Simulation summary

At the DFT-PBEsol level, trigonal CoPt2Cu2 (space group No. 164) (-1.2% uniaxial strain along [0001]) shows a mean transverse strain of 0.315 %.